With HSE06, we obtain for BaIrO3 (Pm-3m) a cell volume V (5 atoms) of 64.55 Å³. With PBEsol, we obtain for tetragonal VNbMoMn (P4_2/mmc) a cell volume (8 atoms) of 112.1 Å³. With r2SCAN, we obtain for MoWB (P4/mbm) a conventional cell volume of 146.5 Å³, a number of formula units Z of 4 and a volume per atom of 12.21 Å³. Calculations on HfZrTiNi4P4 (Pm) with PBEsol yield a conventional cell volume of 151.6 Å³, a number of formula units Z of 1 and a volume per atom of 13.78 Å³.